First-principles data

SevenNet-0 (machine-learned potential) run on FeRuZn6 in Cmcm finished: cell volume (Z = 4) = 439.5 Å³
PBEsol run on Fe3Co2Ir2In in Pmmm, no. 47 finished: unit cell volume = 104.9 Å³, number of atoms in the cell = 8, volume per atom = 13.11 Å³